Computed values

Q: What does r2SCAN give for cubic Ti4Co7Si6 in Im-3m?
A: The calculated band gap E_g is 0.00 eV.

Task: estimate the r2SCAN result for B20 RuGe.
Answer: energy above the convex hull 7 meV/atom, cohesive energy (E_coh) 5.35 eV/atom and density 10.09 g/cm^3

Task: estimate the r2SCAN+rVV10 with HSE06 band edges result for the orthorhombic MoO3(100)/trigonal MgO2H2(0001) heterojunction.
Answer: valence-band offset (MoO3 minus MgO2H2) -1.38 eV and conduction-band offset (MoO3 minus MgO2H2) -4.72 eV

Task: estimate the r2SCAN result for rhombohedral barium hexafluoroplumbate(IV) (BaPbF6) in R-3 (under +6.75% shear between [1-100] and [0001]).
Answer: lowest zone-centre optic mode frequency (negative when imaginary) 84.81 cm^-1, relative permittivity ε_r (electronic contribution, averaged over directions) 2.587 and directionally averaged long-wavelength refractive index 1.608

Task: estimate the r2SCAN shifted to the HSE06 gap result for AgAsS2 in C2/c.
Answer: refractive index n (λ → ∞) 2.72, optical permittivity ε_opt 7.40, refractive index at 589 nm 3.02, optical birefringence (λ → ∞) 0.130, birefringence at a wavelength of 589 nm 0.187 and optical absorption edge at 1 μm⁻¹ (direct transitions only) 2.54 eV
When AgAsS2 (smithite, C2/c) is measured, the refractive index is 3.27 (at 589 nm, uncertainty 0.09, strongly birefringent). When AgAsS2 (trechmannite, R-3) is measured, the size of the birefringence is 0.05 (at 589 nm).

Q: What does r2SCAN give for hexagonal CaMgIn in P-62m?
A: The occupation n_5s per In atom is 1.6, the DOS-weighted average of E − E_F over occupied In 5s states is -5.36 eV, the occupation n_5p per In atom is 3.6 and the DOS-weighted average of E − E_F over occupied In 5p states is -1.49 eV.

Q: What does r2SCAN give for Nb3V3Sb2 in R32?
A: The main component V_zz of the EFG tensor at Nb is 1.82 ×10²¹ V/m², the asymmetry parameter of the electric field gradient at Nb is 0.53, the absolute value of the nuclear quadrupole coupling constant of niobium is 14.1 MHz, the max. NQR freq. (Nb) is 2.29 MHz, the main component V_zz of the EFG tensor at V is -2.03 ×10²¹ V/m² and the asymmetry parameter of the electric field gradient at V is 0.16.

Task: estimate the r2SCAN+SOC result for electrons in Y3Pd2Si3 in Cmcm (remark: The undoped crystal's own electrons and holes change the coefficient by 10 μV/K or more up to 10²¹ per cm³ at 300 K, up to 10²¹ at 600 K and up to 10²¹ at 900 K, and the second set's often at heavier doping and lower temperature too. Those values, of which some even have their sign reversed, hang on the overlap, and on giving electrons and holes the same relaxation time. HSE06 gives these bands no gap).
Answer: Seebeck coefficient S at T = 300 K and doping concentration 1e+18 cm⁻³ 4 uV/K, Seebeck coefficient S at T = 300 K and doping concentration 1e+19 cm⁻³ 4 uV/K and Seebeck coefficient S at T = 300 K and doping concentration 1e+20 cm⁻³ 4 uV/K

Q: What does r2SCAN give for orthorhombic Y6Ru2In in Immm?
A: The density of states at the Fermi energy is 0.86 per eV per atom.

Q: What does r2SCAN+rVV10 give for monoclinic Tl2CuS6 in C2/c?
A: The density of states at the Fermi energy is 0.32 per eV per atom.

Task: estimate the r2SCAN+SOC result for AgZn2GaSe4 in I-42m.
Answer: conductivity-to-relaxation-time ratio (undoped, a direction, 900 K) 0.0037 ×10¹⁸ per Ω m s and undoped conductivity σ along lattice vector c divided by scattering time τ at 900 K 0.0038 ×10¹⁸ per Ω m s

Q: What does r2SCAN give for orthorhombic Sr3In2Sn2 in Immm?
A: The hyperbolic window width is 0.51 eV and the average imaginary part of the interband relative permittivity (800–2500 nm) is 10.

Task: estimate the r2SCAN+rVV10 result for Cmcm LaRh(001) on I41/a SrZnF4(001).
Answer: minimum interfacial distance 2.40 Å and interface dipole (ID) -1.02 eV

Q: What does r2SCAN+rVV10 give for C6H18ClN3O7S in P31c?
A: The G is 14.4 GPa, the E-modulus is 37.4 GPa, the Poisson's ratio is 0.30, the density is 1.84 g/cm^3, the B is 31.1 GPa and the universal elastic anisotropy index is 0.41.

Task: estimate the HSE06 result for orthorhombic Pb2ZrSe4 in Pbam.
Answer: calculated band gap E_g 1.31 eV

Task: estimate the HSE06+SOC result for electron carriers in tetragonal zirconium silicon telluride (ZrSiTe) in P4/nmm.
Answer: peak thermoelectric power factor per relaxation time at 600 K 2.0 ×10¹⁰ W/(m K² s) and peak thermoelectric power factor per relaxation time at 900 K 1.7 ×10¹⁰ W/(m K² s)

Task: estimate the r2SCAN+SOC result for electrons in InSnSe3 in P-1 (remark: The undoped crystal's own electrons and holes change the coefficient by 10 μV/K or more up to 10²¹ per cm³ at 300 K, up to 10²¹ at 600 K and up to 10²¹ at 900 K, and the second set's often at heavier doping and lower temperature too. Those values, of which some even have their sign reversed, hang on the overlap, and on giving electrons and holes the same relaxation time. r2SCAN can close a real gap. HSE06 gives these bands no gap).
Answer: Seebeck coefficient S at T = 900 K and doping concentration 1e+18 cm⁻³ 1 uV/K, Seebeck coefficient S at T = 900 K and doping concentration 1e+19 cm⁻³ 1 uV/K, Seebeck coefficient S at T = 900 K and doping concentration 1e+20 cm⁻³ 1 uV/K and Seebeck coefficient S at T = 900 K and doping concentration 1e+21 cm⁻³ 2 uV/K

Q: What does r2SCAN give for hexagonal La4Pt3Te in P63/mmc?
A: The average volume per atom is 29.2 A^3/atom.

Q: What does r2SCAN+rVV10 give for orthorhombic BaMg6Ag2Au2 in Amm2?
A: The DOS near E_F (about ±0.4 eV) is 0.486 states/eV per atom.

Q: What does r2SCAN+rVV10 with HSE06 band edges give for a PtSTe/PbI2 van der Waals heterostructure (remark: this method failed a lab check: barrier for holes)?
A: The valence-band offset (PbI2 minus PtSTe) is -1.820 eV.

Task: estimate the r2SCAN+rVV10 result for amorphous Hf58Sr42 oxynitride with 35% N (remark: a learned potential made the glass).
Answer: harmonic heat capacity at 100 K 0.143 J g⁻¹ K⁻¹, harmonic heat capacity at 150 K 0.199 J g⁻¹ K⁻¹, harmonic heat capacity at 200 K 0.240 J g⁻¹ K⁻¹, harmonic heat capacity at 250 K 0.269 J g⁻¹ K⁻¹, harmonic heat capacity at 300 K 0.290 J g⁻¹ K⁻¹ and harmonic heat capacity at 400 K 0.317 J g⁻¹ K⁻¹

Q: What does r2SCAN+U, at the ground state's structure give for monoclinic La2MgSnO6 in P21/c?
A: The predicted Ce³⁺ 5d level position below the host CBM is 0.06 eV.

Q: What does PBEsol give for orthorhombic PaVO5 (001) in Pbcm?
A: The E_surf is 0.74 J/m2.

Task: estimate the r2SCAN result for Zr3Ni4Bi4 in I-42m.
Answer: mean Zr Bader volume 15.3 Å^3, mean Ni Bader volume 17.1 Å^3 and mean Bi Bader volume 30.2 Å^3

Task: estimate the r2SCAN result for trigonal Tl2Zr(AsO4)2 in P-3.
Answer: K/G 3.92, speed of longitudinal sound waves 3.14 km s⁻¹, shear sound velocity 1.37 km s⁻¹, Debye sound velocity v_D 1.55 km s⁻¹, Θ_D 176 K and minimum phonon thermal conductivity 0.48 W m-1 K-1

Q: What does r2SCAN give for orthorhombic ordered Cd0.2Hg0.4Zn0.4Se in Imm2 (remark: without LO-TO splitting)?
A: The top zone-centre optical mode is 212 cm^-1.

Task: estimate the r2SCAN result for monoclinic barium selenite (BaSeO3) in Cc.
Answer: total magnetic moment per atom 0.00 μB/atom

Task: estimate the HSE06 result for tetragonal Hf3RhCu2 in P4/mmm.
Answer: formation enthalpy -0.36 eV/atom

Q: What does r2SCAN give for tetragonal BaCo2Ge2 in I4/mmm?
A: The absolute value of the nuclear quadrupole coupling constant of cobalt is 15.7 MHz, the max. NQR freq. (Co) is 3.37 MHz, the main component V_zz of the EFG tensor at Ge is 8.22 ×10²¹ V/m², the asymmetry parameter of the electric field gradient at Ge is 0.21, the absolute value of the nuclear quadrupole coupling constant of germanium is 39.0 MHz and the max. NQR freq. (Ge) is 6.47 MHz.

Q: What does r2SCAN give for cubic CoIr3 in Pm-3m (+1.2% (001) biaxial strain)?
A: The average volume per atom is 13.5 A^3/atom.

Task: estimate the PBEsol result for Sc2CuZn3 in R-3m.
Answer: lowest zone-centre optic mode frequency (negative when imaginary) 104.8 cm^-1, phonon-induced electrical resistivity parallel to the basal plane at 300 K 35.17 uOhm cm, c-axis resistivity due to electron-phonon scattering at 300 K 35.45 uOhm cm, total EPC strength λ 0.472 and electron MFP at 300 K 3.771 nm

Task: estimate the HSE06 result for LiBa2B5O10 in P21/m.
Answer: calculated E_g (direct) 6.95 eV and calculated E_g (with SOC) 6.67 eV